Calculated properties

Ru3GaC [Pm-3m]
functional: MACE-MPA-0 (machine-learned potential)
unit cell volume (Z = 1): 64.54 Å³

Be2DyGd [Pbcm]
functional: PBE+U
cell volume (16 atoms): 309.6 Å³

Li3MgO [R-3m]
functional: PET-OMat-S (machine-learned potential)
unit cell volume (hexagonal axes, Z = 3): 208.2 Å³

W2MoS4Te2 [Cm]
functional: rev-vdW-DF2
volume of the conventional unit cell: 366.8 Å³
number of formula units Z: 2

Ga2Al2N3P [R3m]
functional: PBEsol
unit cell volume (hexagonal axes, 24 atoms): 306.5 Å³

VNi [Pm-3m]
functional: r²SCAN
unit cell volume: 24.76 Å³
number of formula units Z: 1

cubic perovskite lead titanate
functional: MS2
volume of the conventional unit cell (5 atoms): 60.87 Å³

Ba4MnRuO8 [Cmmm]
functional: r²SCAN+U
unit cell volume (Z = 2): 432.6 Å³
volume per atom: 15.45 Å³

PdF4 [Fdd2]
functional: r²SCAN
volume of the conventional unit cell: 499.9 Å³
number of formula units Z: 8

L21 ScCu2Ga
functional: PBEsol
unit cell volume (16 atoms): 226.6 Å³

BaSn4O2(BO3)2 [C2/c]
functional: r²SCAN
unit cell volume (Z = 4): 1113 Å³
volume per atom: 18.55 Å³

cubic inverse perovskite Ca3GeO
functional: MACE-MPA-0+D3(BJ) (machine-learned potential)
cell volume V: 105.3 Å³
number of atoms in the cell: 5

Co2PtPd2Ni3 [Pmm2]
functional: PET-OMat-S (machine-learned potential)
cell volume V (8 atoms): 101.5 Å³

Ga5Al3As8 [P3m1]
functional: PBEsol
volume of the conventional unit cell: 363.5 Å³
number of formula units Z: 1

Sr15PbGe16O48 [Fm-3m]
functional: r²SCANh
unit-cell volume: 3491 Å³
number of atoms in the cell: 320
volume per atom: 10.91 Å³

In2AlAs3 [P3m1]
functional: LDA
unit-cell volume: 153.7 Å³
number of atoms in the cell: 6

Ba2AgO3 [Immm]
functional: r²SCAN
conventional cell volume (12 atoms): 218.2 Å³

HfPd3 [Pm-3m]
functional: r²SCAN
cell volume V (Z = 1): 62.92 Å³

MgV4Co5 [P4/mmm]
functional: MACE-MPA-0 (machine-learned potential)
unit cell volume (10 atoms): 123.3 Å³

Ti2Cu2GeSi [I4mm]
functional: r²SCAN
conventional cell volume: 169.0 Å³
number of formula units Z: 2

Mg2PtBr2 [P-3m1]
functional: r²SCAN+rVV10
unit cell volume: 114.2 Å³
number of formula units Z: 1

Rb2KIrF6 [Fm-3m]
functional: r²SCAN
unit cell volume (40 atoms): 717.2 Å³

InGa2P3 [I-4m2]
functional: PET-OMat-S (machine-learned potential)
cell volume: 271.6 Å³
number of formula units Z: 2

CoHf2Se6 [C2/m]
functional: r²SCAN+rVV10
unit cell volume: 2791 Å³
number of formula units Z: 14
volume per atom: 22.15 Å³

Cu2InScO4 [P-3m1]
functional: PBEsol
unit cell volume (8 atoms): 106.3 Å³

WMo2Mn [Imm2]
functional: MACE-MPA-0 (machine-learned potential)
unit cell volume (8 atoms): 119.4 Å³

CoWSi2 [P4/mmm]
functional: LDA
cell volume V (4 atoms): 48.52 Å³

PaUTc2 [Fm-3m]
functional: PBE
conventional cell volume (Z = 4): 315.7 Å³

Ni3Ga [I4/mmm]
functional: PBEsol
unit cell volume (8 atoms): 87.89 Å³

Mn3O [P6322]
functional: r²SCAN
remark: not the ground state; doubtful
cell volume (Z = 2): 109.4 Å³

Li2HfN2 [R-3m]
functional: r²SCAN
conventional cell volume (hexagonal axes): 301.5 Å³
number of atoms in the cell: 30
volume per atom: 10.05 Å³

tellurium dioxide [P21/c]
functional: optB86b-vdW
unit cell volume: 184.2 Å³
number of formula units Z: 4